## HfRuNiSi2 (I-4m2)
HISS results
unit cell volume: 140.2 Å³
number of atoms in the cell: 10

## MoBe31C16 (I-43m)
r²SCAN results
unit cell volume (96 atoms): 677.8 Å³
volume per atom: 7.060 Å³

## Al4GeO8 (C2/m)
PBEsol results
unit cell volume (26 atoms): 261.8 Å³
volume per atom: 10.07 Å³

## AgFeOS (R3m)
PBE results
unit cell volume (hexagonal axes, 12 atoms): 161.9 Å³
volume per atom: 13.49 Å³

## IrB (P-6m2)
r²SCAN results
unit cell volume: 21.51 Å³
number of atoms in the cell: 2

## Fe7Ni2 (Fmmm)
r²SCAN results
unit cell volume: 416.2 Å³
number of formula units Z: 4

## NbWCo3 (Cc)
PET-OMat-S (machine-learned potential) results
unit cell volume: 261.9 Å³
number of formula units Z: 4
volume per atom: 13.09 Å³

## BaLaNi2Bi2 (P-3m1)
SevenNet-l3i5 (machine-learned potential) results
unit cell volume: 162.3 Å³
number of atoms in the cell: 6
volume per atom: 27.05 Å³

## ZnTiH6 (Imma)
PET-OMat-S (machine-learned potential) results
remark: doubtful: it relaxed to a cell whose proportions differ from the given one's by over 8%
unit cell volume: 294.0 Å³
number of atoms in the cell: 32

## Fe2Cr2O7 (C2/m)
PBE+U results
unit cell volume (22 atoms): 267.1 Å³

## AlB2-type MnB2 (P6/mmm)
r²SCAN results
unit cell volume: 23.67 Å³
number of formula units Z: 1
volume per atom: 7.890 Å³

## PdAg (Pmmn)
LDA results
unit cell volume (Z = 2): 60.13 Å³